We ran r2SCAN with HSE06 band edges on S on O's site in BeO (space group P42/mnm) (in the growth that favours it most) and found that its defect formation energy at mid-gap is 3.14 eV.

When Cs2Hg3I8 (space group Cm) is calculated with r2SCAN, the enthalpy of formation is -0.83 eV per atom.